Calculated properties

At the PBEsol with spin–orbit coupling level, Ca2IrPdZn (space group Imm2) shows a plasma energy of 4.0 eV, a root mean square Fermi speed of 0.56 ×10⁶ m/s, a coupling weighted logarithmic mean phonon energy of 12 meV, a coupling weighted root mean square phonon energy of 15 meV, a lambda times mean square phonon energy of 48 meV² and a phonon energy below which half of lambda lies of 12 meV. At the DFT-PBEsol level, MnRh2Al3 (space group P4/mmm) (remark: without LO-TO splitting) shows a highest zone-center phonon of 408 cm⁻¹.